Simulation summary

DFT (r2SCAN) gives ScInSn (Cmcm) a resistivity times mean free path along worst axis of 19.6 ×10⁻¹⁶ Ω m².
r2SCAN+SOC predicts that CuCrTiS₄ (Cm) has a magnetic anisotropy constant of 0.032 MJ/m³ and a magnetic anisotropy energy of 0.024 meV per magnetic atom.
DFT (r2SCAN) gives La₂ZrPt₄Ga₃ (P4̄m2) a formation energy of -1.07 eV/atom.
DFT (r2SCAN) predicts that Zr₃Cu₃C (Fd3̄m) has a plasma frequency of 2.25 eV, a rms Fermi velocity of 2.14 ×10⁵ m/s and a resistivity times mean free path of 22.9 ×10⁻¹⁶ Ω m².
DFT (r2SCAN) gives Zr₃AlB₄ (Pmmm) an interband ε2 (0.5 eV) of 34, an interband ε2 (0.75 eV) of 33, an interband ε2 (1 eV) of 35, an interband ε2 (1.25 eV) of 27, an interband ε2 (1.5 eV) of 23 and an interband ε2 (2 eV) of 20.
hybrid DFT (HSE06) gives AgNO3 (R-3c) a calculated least direct gap of 3.47 eV and a calculated band gap with spin-orbit coupling of 3.35 eV.
r2SCAN with HSE06 band edges gives the N_Sb defect in YPtSb (F4̄3m) (Δμ at the growth limit of lowest defect ΔH_f) a formation energy with Fermi level in mid gap of 4.11 eV.
DFT (r2SCAN) gives M-DyTaO₄ a hole Frohlich coupling of 3.98, a hole polaron binding of 284 meV and a mean longitudinal polar phonon of 67 meV.
hybrid DFT (HSE06) predicts that MnCoS2 (P-4m2) (remark: doubtful: it includes the strain energy of another functional's geometry) has a formation energy of 0.09 eV/atom.
DFT (r2SCAN) gives VMo2Ir3 (Pmmm) a wavelength (dip in reflectance) of 720 nm and a reflectance (dip in reflectance) of 60 %.
hybrid DFT (HSE06) gives MgBeSi₂As₄ (I4̄) an electronic permittivity of 9.05, a refractive index of 3.01, a birefringence of 0.057, a reflectance below the gap of 0.251 and an electronic polarisability of 29.4 Å³ per formula unit.
r2SCAN+rVV10 predicts that Ag₂BeGeS₄ (I4̄) has an elongation of the equilibrium shape of 1.08, a flatness of the equilibrium shape of 1, a share of the equilibrium shape on its main form of face of 60 %, a mean surface energy of the equilibrium shape of 0.64 J/m², a formation energy of a 5 nm particle of -0.430 eV per atom and a sphericity of the equilibrium shape of 0.93.
DFT (r2SCAN) gives Sc₃Au₂Al (P4/mmm) a colour CIELAB (L*) of 76, a colour CIELAB (a*) of 3, a colour CIELAB (b*) of 7 and a colour CIELAB (C*) of 8.
DFT (r2SCAN) gives Ti₆Nb₂V (C2/m) a largest spin moment within a sphere of 2.01 μB.
r2SCAN+rVV10 predicts that KTlAgCl₆ (C2) has a volume of 28.7 Å³/atom.
r2SCAN with HSE06 band edges gives the Hᵢ defect in Bi₁₄Mo₅O₃₆ (C2) (Δμ at the growth limit of lowest defect ΔH_f) (remark: further charges may be stable) a formation energy with Fermi level at valence band top (charge +1) of -1.53 eV, a formation energy with Fermi level at valence band top (charge 0) of 1.30 eV and a formation energy with Fermi level at valence band top (charge -1) of 4.13 eV.